DFT results

BaPd2PGe (P4mm); PET-MAD-S 1.6 (machine-learned potential); volume of the unit cell (5 atoms) 101.7 Å³
ordered In0.25Al0.75As0.25Sb0.75 (Cm); HSE06; volume of the unit cell 462.1 Å³; number of atoms in the cell 16; volume per atom 28.88 Å³
Cr3Ta9S16 (P-3m1); r2SCAN; volume of the unit cell (28 atoms) 486.9 Å³
PbHfO3 (Amm2); PBEsol; volume of the unit cell (Z = 2) 140.6 Å³; volume per atom 14.06 Å³
SbOF (antimony(III) oxide fluoride) (P21/c); r2SCAN+D4; volume of the unit cell (12 atoms) 201.0 Å³; volume per atom 16.75 Å³
Nd2Ir2O7 (Fd-3m); r2SCANh; volume of the unit cell (Z = 8) 1117 Å³
wurtzite boron monoarsenide; PBE; volume of the unit cell 55.79 Å³; number of formula units Z 2
ordered W0.5Mo0.5S2 (P-6m2); GFN1-xTB (tight binding) (remark: doubtful: it relaxed to a cell whose proportions differ from the given one's by over 8%); volume of the unit cell (6 atoms) 103.8 Å³
double perovskite Sr2CrOsO6 (R-3); r2SCAN; volume of the unit cell (hexagonal axes) 355.8 Å³; number of formula units Z 3
AgSi31B16P16 (C2); r2SCAN; volume of the unit cell 1960 Å³; number of atoms in the cell 128; volume per atom 15.31 Å³
BaSr2Bi2 (P-3m1); PBE; volume of the unit cell (Z = 1) 226.0 Å³
α-gallium(III) fluoride; r2SCAN; volume of the unit cell (hexagonal axes, 24 atoms) 276.7 Å³
CoRu7 (Fm-3m); HSE06; volume of the unit cell (32 atoms) 412.8 Å³
Al8OsW11O48 (P2); r2SCAN; volume of the unit cell (68 atoms) 1042 Å³
ordered Cd0.4Zn0.6Te (I-4m2); HSE06; volume of the unit cell (20 atoms) 628.8 Å³
PbSn4Te5 (C2/m); r2SCAN; volume of the unit cell 656.8 Å³; number of atoms in the cell 20
Ni3MoO6 (R3); r2SCAN; volume of the unit cell (hexagonal axes) 301.8 Å³; number of atoms in the cell 30
KSr2O6I (R-3); r2SCAN; volume of the unit cell (hexagonal axes) 462.9 Å³; number of atoms in the cell 30
MoB (molybdenum monoboride) (I41/amd); r2SCAN; volume of the unit cell (Z = 8) 164.7 Å³
Ba2Pt2Zn (Immm); r2SCAN+D3(BJ)-ATM; volume of the unit cell (Z = 2) 256.0 Å³
C54 titanium disilicide; PBE; volume of the unit cell (Z = 8) 340.3 Å³
CaMgGa2Al (F222); PET-MAD-S 1.6 (machine-learned potential); volume of the unit cell 418.5 Å³; number of atoms in the cell 20; volume per atom 20.92 Å³
In3GaP2Bi2 (Amm2); r2SCAN; volume of the unit cell 481.9 Å³; number of formula units Z 2; volume per atom 30.12 Å³
Pb5S3Se2 (R-3m); PBEsol; volume of the unit cell (hexagonal axes) 802.8 Å³; number of formula units Z 3
β-tin germanium (I41/amd); PBE; volume of the unit cell (4 atoms) 76.99 Å³
HfTi2Ni9 (Cmcm); r2SCAN; volume of the unit cell 1132 Å³; number of atoms in the cell 96
K2Cu2ZrS4 (P42/mcm); PBE; volume of the unit cell (18 atoms) 429.7 Å³
HfCl2I2 (P2/c); rVV10; volume of the unit cell (Z = 2) 342.1 Å³; volume per atom 34.21 Å³
Fe3Ge (Pm-3m); CHGNet 0.3.0 (machine-learned potential); volume of the unit cell 46.69 Å³; number of atoms in the cell 4
BaOsB (Pmmn); vdW-DF3-opt2; volume of the unit cell (Z = 2) 153.6 Å³; volume per atom 25.60 Å³
HgCd4O5 (I4/m); r2SCAN; volume of the unit cell 266.0 Å³; number of formula units Z 2
ordered In0.75Ga0.25Se0.75S0.25 (P3m1); PBE+D3(BJ); volume of the unit cell 219.6 Å³; number of atoms in the cell 8; volume per atom 27.45 Å³